Task: estimate the PBEsol+SOC result for rutile VO2 (P42/mnm) (spins up-down-up-down).
Answer: energy relative to the ferromagnetically initialized solution 60.10 meV per V atom